Simulation summary

- MgPdPt2O6 (Cmmm, No. 65), Fe-on-Mg substitution: r2SCAN with HSE06 band edges trap level Et − Ev (+/0) 0.86 eV, trap depth Ec − Et (+/0) 1.31 eV
- CsSiS3 (P-1, No. 2), under uniaxial strain of +0.75% in the [100] direction: PBEsol static εr 8.6
- CeAu2Ge2 (C2/m, No. 12): r2SCAN average Bader charge of Ce 1.60 e, average Bader charge of Au -0.71 e, average Bader charge of Ge -0.09 e
- ordered Mg0.25Hg0.5Cd0.25Te (I-42m, No. 121), Co-on-Mg substitution, under the most favorable growth conditions for the defect: r2SCAN+rVV10 with HSE06 band edges defect formation energy E^f for a mid-gap Fermi level 0.33 eV
- Li2CeSe3 (C2/m, No. 12): r2SCAN shifted to the HSE06 gap theoretical onset–gap separation (E_onset − E_gap) 0.16 eV, photon energy hν at the 10 per micron onset of direct absorption 2.09 eV, direct absorption coefficient at 589 nm 12 per μm, ideal solar cell efficiency for a 0.5 μm thick absorber with direct absorption only 21.4 %
- MoSbS4 (P3, No. 143): r2SCAN+rVV10 net magnetic moment μ 0.00 μ_B/atom
- ZrIrPdGa (I-4m2, No. 119): r2SCAN electronic density of states at the Fermi level N(EF) 0.18 per eV per atom
- Co2GeO4 (R-3m), at 300 K: r2SCAN+U 50% quantile of the κL-weighted phonon frequency distribution for a 100 nm grain size 116 cm^-1, 90% quantile of the κL-weighted phonon frequency distribution for a 100 nm grain size 234 cm^-1
- MgSc2SiO6 (R-3, No. 148): r2SCAN Voigt–Reuss–Hill shear modulus 98.32 GPa, Young's modulus (Voigt–Reuss–Hill average) 244.3 GPa, elastic constant C11 354.2 GPa, elastic constant C12 135.3 GPa, elastic constant C13 52.93 GPa
- Y2GaSbO7 (Imma, No. 74): r2SCAN shifted to the HSE06 gap photon energy hν at the 1 per micron onset of direct absorption 4.78 eV, theoretical onset–gap separation (E_onset − E_gap) 0.43 eV, photon energy hν at the 10 per micron onset of direct absorption 5.59 eV, direct absorption coefficient at 589 nm 0.00 per μm, ideal solar cell efficiency for a 0.5 μm thick absorber with direct absorption only 0.0 %
- K5HBr4 (I4/mmm), (100) surface, 9.2 Å film: optB88-vdW theoretical bandgap 3.08 eV
- ordered Ba0.25Sr0.75O (Pm-3m, No. 221), pressure: 2 GPa: PET-MAD-S 1.6 (machine-learned potential) isotropic average of the lattice thermal conductivity tensor at 300 K 5.164 W/m·K, directionally averaged lattice thermal conductivity at 300 K without isotope scattering 5.173 W/m·K
- ordered TiFeRhGa0.5Al0.5 (P-4m2, No. 115), Nb-on-Ti substitution (site 2 of 2), substituted fraction x = 1/8: HSE06 theoretical max. energy gap near EF 0.992 eV, theoretical HOMO-LUMO energy gap ΔEHL 0.000 eV
- Pa2I8Cl (C2/m): r2SCAN+rVV10 shifted to the HSE06 gap theoretical onset–gap separation (E_onset − E_gap) 0.00 eV, direct absorption coefficient at 589 nm 0.42 per μm, ideal solar cell efficiency for a 0.5 μm thick absorber with direct absorption only 15.2 %
- alpha-quartz silicon dioxide (P3221, No. 154), vacancy–P defect pair (V_O–P_Si): PBE0 E_bind ((P_Si-V_O)⁺ formed from P_Si⁺ + V_O⁰, positive if bound) 0.53 eV, E_bind ((P_Si-V_O)⁰ formed from P_Si⁰ + V_O⁰, positive if bound) 1.41 eV
- SiC(111)B (F-43m)/BP(111)A, coincidence cell 3: r2SCAN+rVV10 W_sep 5.77 J m⁻², closest approach of atoms across the junction 1.70 Å